DFT results

BaSr7MnFe7O24 in R3m was studied in r2SCAN+U, where its principal EFG component V_zz at the Ba site equals -0.23 ×10²¹ V/m², its η_Q(Ba) equals 0.00, its magnitude of e²qQ/h at the Ba site equals 1.31 MHz, its highest NQR transition frequency for Ba equals 0.656 MHz, its principal EFG component V_zz at the Mn site equals 0.15 ×10²¹ V/m² and its η_Q(Mn) equals 0.00.
La5Fe2Cu in I4/mcm was studied in r²SCAN, where its principal EFG component V_zz at the Fe site equals 3.85 ×10²¹ V/m², its η_Q(Fe) equals 0.28, its principal EFG component V_zz at the Cu site equals -2.41 ×10²¹ V/m², its η_Q(Cu) equals 0.00, its magnitude of e²qQ/h at the Cu site equals 12.8 MHz and its highest NQR transition frequency for Cu equals 6.42 MHz.